Simulation summary

compound  space group  case  functional  machine-learning force field (MLFF) adsorption energy ΔE_ads of N at a geometry relaxed only with the MLFF [eV]
Au2AsP2  C2/m, monoclinic  (1 1 0) facet  learned potential, on a structure that it relaxed and DFT didn't  0.95